Calculated properties

Formula & Symmetry & System & Functional & Remark & Result & measured \\
\hline
NpAm$_{2}$O$_{6}$ & #164 & - & r²SCAN+U & - & formation energy per atom -3.35 eV atom⁻¹ & - \\
CaPdPtIn$_{5}$ & #44 & - & r²SCAN & - & reflectivity at 450 nm 60 %; reflectivity at 550 nm 65 %; reflectivity at 633 nm 68 %; reflectivity at 650 nm 68 % & - \\
Na3NpV2Se6 & C2/m & 237Np Mössbauer spectrum & r²SCAN & - & δ$_{IS}$ (Np, rel. to NpAl$_{2}$) 2 mm/s & - \\
MgPdZn & #63 & - & r²SCAN & - & palladium 4d density of states at the Fermi energy per eV per palladium atom 0.10; zinc 3d density of states at the Fermi energy per eV per zinc atom 0.004 & - \\
In$_{6}$GaAs$_{5}$Sb$_{2}$ & #8 & - & SG4 & - & theoretical energy gap between occupied and unoccupied states 0.000 eV & - \\
NbN(110) covered by NiAl(110) & - & - & r²SCAN+rVV10 & - & separation between the metal and substrate slabs 1.90 Å & - \\
LaYInAl & #216 & - & r²SCAN & - & B$_{0}$ 57 GPa & - \\
Cu$_{2}$AuSiS$_{4}$ & #121 & - & r²SCAN & - & average QTAIM charge of Cu 0.60 e; average QTAIM charge of Au 0.26 e; average QTAIM charge of Si 2.63 e; average QTAIM charge of S -1.02 e & - \\
Na$_{2}$LiAg$_{3}$C$_{6}$ & #155 & uniaxial strain ε = +2.25% along [11-20] & r²SCAN & - & min. optical phonon freq. at Γ (imag. as negative) 36.53 cm-1; average high-frequency dielectric constant 3.559; directionally averaged long-wavelength refractive index 1.887 & - \\
Li$_{8}$Ca$_{5}$MgSi$_{4}$N$_{12}$ & #10 & - & HSE & - & theoretical energy gap 4.08 eV & - \\
SrGa2P2 & P21/c & - & r²SCAN & - & energy spacing of the two uppermost valence bands 0.07 eV & - \\
Ce$_{3}$Ru$_{4}$Ge$_{13}$ & #105 & - & r²SCAN & - & N(E$_{F}$) 0.49 per eV per atom & - \\
PbVI$_{4}$ & #12 & - & HSE & - & theoretical monolayer band gap 3.14 eV & - \\
AgAlGeTe$_{4}$ & #82 & - & r²SCAN and r²SCAN+rVV10 & signs depend on the cell's orientation & bare electronic contribution to r$_{41}$ -6.94 pm/V; bare electronic contribution to r$_{63}$ -7.13 pm/V; bare electronic contribution to r$_{51}$ 2.75 pm/V; bare electronic contribution to r$_{13}$ 2.82 pm/V & - \\
antipolar orthorhombic HfO$_{2}$ & - & point defect F$_\text{O}$, Wyck. 8c, x/a = 0.13, y/b = 0.71, z/c = 0.37 & DD-RSH-CAM & further charges may be stable & ε(1-/1+) − E$_{v}$ 6.38 eV; E$_{c}$ − ε(1-/1+) 0.62 eV & - \\
Cs$_{2}$AcLaTeS$_{3}$ & #6 & in the Cs$_{2}$AcLaSeS$_{3}$ lattice & GGA-PBEsol & without LO-TO splitting & highest phonon wavenumber at q = 0 (without LO–TO splitting) 235 cm-1 & - \\
Na$_{2}$Tl$_{2}$IrO$_{6}$ & #12 & - & r²SCAN & - & N(E$_{F}$) 0.25 per eV per atom & - \\
GaB$_{2}$P$_{3}$ & #44 & - & PET-MAD-S 1.6 (machine-learned potential) & - & min. optical phonon freq. at Γ (imag. as negative) 159.9 cm-1 & - \\
BaB$_{2}$Se$_{4}$ & #9 & point defect H$_\text{i}$, at the defect's most favorable μ limit & r²SCAN+rVV10 with HSE06 band edges & further charges may be stable & formation energy with the Fermi level at midgap 1.01 eV & - \\
YCuOS & #129 & holes & r²SCAN + spin-orbit coupling & - & absolute Seebeck coefficient S(T = 300 K) at doping level N = 1e+18 cm⁻³ 624 μV K⁻¹; absolute Seebeck coefficient S(T = 300 K) at doping level N = 1e+19 cm⁻³ 427 μV K⁻¹; absolute Seebeck coefficient S(T = 300 K) at doping level N = 1e+20 cm⁻³ 236 μV K⁻¹; absolute Seebeck coefficient S(T = 300 K) at doping level N = 1e+21 cm⁻³ 87 μV K⁻¹ & - \\
t-Se & - & -2% biaxial strain parallel to (0001) & r²SCAN+D3(BJ) & doubtful: two programs disagree under rev-vdW-DF2 & c lattice constant 5.069 Å; avg. NN distance r$_{NN}$ 2.391 Å; minimum distance from Se to its nearest neighbors 2.391 Å; longest Se–X distance (X = first-shell neighbor) 2.391 Å & unstrained Se (metallic, hexagonal A8, P3121): a = 4.364, c = 4.959 Å (298 K) \\
InTaO$_{4}$(110) grown on GaSb(110) & - & - & r²SCAN+rVV10 & - & W$_{sep}$ 0.77 J m-2; shortest interatomic distance across the interface 1.93 Å; interface dipole potential 0.20 eV & - \\
Li3TaO4 & C2/m & -2% biaxial strain in the (001) plane & r²SCAN & - & cell parameter a 9.625 Å; b 2.980 Å; c lattice constant 5.143 Å; density 6.105 g/cc; avg. NN distance r$_{NN}$ 1.987 Å; minimum distance from O to its nearest neighbors 1.941 Å & - \\
ordered MgBr$_{0.5}$Cl$_{1.5}$ & #166 & point defect Br$_\text{Cl}$ & r²SCAN+rVV10 with HSE06 band edges & - & ZPL energy for electron capture by the +1 charge state 5.72 eV; structural relaxation energy after a defect of charge +1 captures an electron 1.16 eV; average phonon energy for electron capture in charge state +1 26 meV; Huang–Rhys factor (lower bound) for electron capture in the +1 charge state 44.7; classical barrier height E$_{b}$ for radiationless electron capture at defect charge +1 4.46 eV; emission peak energy for radiative electron capture in charge state +1 4.56 eV & - \\